DFT results

formula  symmetry  theory  unit-cell volume (12 atoms) [Å³]  volume per atom [Å³]
Mg6 S3 Se2 Te1  P1  GAM  314.7  26.22